DFT results

| Compound | Space group | System | Functional | Remark | Result |
|---|---|---|---|---|---|
| tetragonal C1 Ca2 | P4/mmm, #123 | - | a learned potential, harmonic, on a structure that the potential relaxed and DFT didn't | - | edge ratio ν_high/ν_low of the lowest-lying vibrational band gap predicted by an ML potential (1 for a gapless spectrum) 1.15; MLIP zero-point energy E_ZPE 49.9 meV per atom; vibrational entropy at 298 K from a machine-learning potential 90.6 J/(mol K) |
| Zn-alloyed AuPb2 (Zn site fraction 6/16 on the Pb sublattice) | - | - | DFT (r2SCAN) | it fails the test of stability | reaction volume change ΔV/V0 (elements → compound) 3.11 %; formation energy (E_form) -0.0688 eV/atom; energy relative to the lowest-energy decomposition products 0.0624 eV/atom |
| hexagonal Bi1 Li1 Yb1 | P63mc, #186 | - | r2SCAN+rVV10 | - | energy above the convex hull 9 meV per atom; crystal binding energy relative to isolated atoms 3.02 eV/atom; density of states at the Fermi level 0.23 per eV per atom; Sommerfeld parameter γ from the bare DOS at EF 1.59 mJ/(mol K²); volumetric mass density 8.77 g/cc; ΔEf with SOC -0.842 eV/atom |
| orthorhombic CaVO3 | Pnma | - | harmonic phonons in HSE06 (with PBEsol+U's Born charges) | - | phonon entropy at 298 K calculated with the HSE06 hybrid functional 91.5 J/(mol K); lattice heat capacity at 298 K from HSE06 harmonic phonons 96.5 J/(mol K); HSE06 ratio of the top to the bottom of the first phonon gap (1 if gapless) 1.12; HSE06 highest zone-center phonon frequency without the non-analytical correction 838 cm⁻¹; HSE06 most negative phonon frequency (0 if no imaginary modes) 0 cm⁻¹; lowest zone-center optical phonon frequency (HSE06, imaginary shown as negative) 108 cm⁻¹ |
| Zr2Ti4Au3N3 | C2/c | - | DFT (r2SCAN) | - | energy above the convex hull 72 meV per atom; crystal binding energy relative to isolated atoms 5.80 eV/atom; density of states at the Fermi level 0.52 per eV per atom; Sommerfeld parameter γ from the bare DOS at EF 14.6 mJ/(mol K²); volumetric mass density 9.77 g/cc; ΔEf with SOC -1.256 eV/atom |
| orthorhombic N1 Ru1 Sc1 | Pmma, #51 | - | a learned potential, harmonic, at constant volume, without any electrons' part, on a structure that the potential relaxed and DFT didn't | - | lattice specific heat Cv at 298 K (harmonic phonons, ML potential) 60.0 J/(mol K) |
| La5Sn2Ge2 | Cmce | - | DFT (r2SCAN) | - | energy above the convex hull 40 meV per atom; crystal binding energy relative to isolated atoms 4.68 eV/atom; density of states at the Fermi level 0.34 per eV per atom; Sommerfeld parameter γ from the bare DOS at EF 7.20 mJ/(mol K²); volumetric mass density 6.32 g/cc; ΔEf with SOC -0.914 eV/atom |
| rhombohedral Al2 As1 Ni3 | R-3m, #166 | same cell size and shape as Mg2Ni3As | PBEsol+DMFT | - | electronic specific heat coefficient Cel/T 7.266 mJ/(mol K²) |
| monoclinic dimagnesium tricarbide (Mg2C3) | C2/m, #12 | - | DFT (PBEsol) | - | lowest optical phonon frequency at Γ (imaginary shown as negative) 229.8 cm⁻¹; direction-averaged CLTE at 300 K 11.15 10⁻⁶/K; Grüneisen parameter at 300 K 1.402; Cp (300 K) 87.80 J/(mol K); entropy at 298.15 K 76.00 J/(mol K) |
| orthorhombic In6 La1 Y5 | Immm, #71 | - | DFT (r2SCAN) | - | energy above the convex hull 23 meV per atom; crystal binding energy relative to isolated atoms 3.85 eV/atom; density of states at the Fermi level 0.47 per eV per atom; Sommerfeld parameter γ from the bare DOS at EF 13.2 mJ/(mol K²); volumetric mass density 6.47 g/cc |
| orthorhombic P2 Sb1 Y4 | Cmcm, #63 | - | r2SCAN+rVV10 | - | energy above the convex hull 21 meV per atom; crystal binding energy relative to isolated atoms 5.40 eV/atom; density of states at the Fermi level 0.59 per eV per atom; Sommerfeld parameter γ from the bare DOS at EF 9.73 mJ/(mol K²); volumetric mass density 4.97 g/cc; ΔEf with SOC -1.503 eV/atom |
| Hf2Mn3Fe | R-3m | - | PBEsol+DMFT | - | electronic specific heat coefficient Cel/T 46.878 mJ/(mol K²) |
| tetragonal Al1 Cu1 Ga4 | I4/mcm, #140 | - | DFT (r2SCAN) | - | energy above the convex hull 88 meV per atom; crystal binding energy relative to isolated atoms 3.14 eV/atom; density of states at the Fermi level 0.30 per eV per atom; Sommerfeld parameter γ from the bare DOS at EF 4.26 mJ/(mol K²); volumetric mass density 6.23 g/cc |
| orthorhombic Al3 Nb1 Pt1 Ti1 | Amm2, #38 | - | PBEsol+DMFT | - | electronic specific heat coefficient Cel/T 8.646 mJ/(mol K²) |
| monoclinic Nb1 Te4 Ti2 | C2/m, #12 | biaxial ε∥ = +1.5%, (001) plane | PBEsol+DMFT | - | electronic specific heat coefficient Cel/T 36.855 mJ/(mol K²) |
| orthorhombic Ge1 Ni3 Se4 | Amm2, #38 | - | PBEsol+DMFT | - | electronic specific heat coefficient Cel/T 28.728 mJ/(mol K²) |
| monoclinic Cs8 In2 O7 | P21/c, #14 | - | r2SCAN, harmonic | - | ratio of upper to lower edge energy of the lowest-energy phonon gap with the r2SCAN meta-GGA (taken as 1 if gapless) 1.12; r2SCAN ZPE 30.7 meV per atom; lattice vibrational entropy (r2SCAN, T = 298 K) 694 J/(mol K) |
| LiNi2Sb | Fm-3m | - | PBEsol+DMFT | - | electronic specific heat coefficient Cel/T 6.660 mJ/(mol K²) |
| PtCu4Au | Immm | - | DFT (r2SCAN) | - | energy above the convex hull 75 meV per atom; crystal binding energy relative to isolated atoms 4.16 eV/atom; density of states at the Fermi level 0.34 per eV per atom; Sommerfeld parameter γ from the bare DOS at EF 4.86 mJ/(mol K²); volumetric mass density 13.46 g/cc; ΔEf with SOC -0.050 eV/atom |
| monoclinic ordered Ba0.5Ca0.5Mn2P2 | Pm, #6 | - | PBEsol+DMFT | - | electronic specific heat coefficient Cel/T 59.30 mJ/(mol K²) |
| tetragonal Ca5 Cu1 In4 | P4/mmm, #123 | - | DFT (r2SCAN) | - | energy above the convex hull 54 meV per atom; crystal binding energy relative to isolated atoms 2.84 eV/atom; density of states at the Fermi level 0.48 per eV per atom; Sommerfeld parameter γ from the bare DOS at EF 11.3 mJ/(mol K²); volumetric mass density 4.43 g/cc |
| monoclinic Co4 Ni1 Pt3 | Pm, #6 | - | PBEsol+DMFT | - | electronic specific heat coefficient Cel/T 149.44 mJ/(mol K²) |
| cubic Co2 Li1 Sn1 | Fm-3m, #225 | - | PBEsol+DMFT | - | electronic specific heat coefficient Cel/T 7.540 mJ/(mol K²) |
| monoclinic Ag6 In1 Ni3 Sb1 | Cm, #8 | - | PBEsol+DMFT | - | electronic specific heat coefficient Cel/T 21.43 mJ/(mol K²) |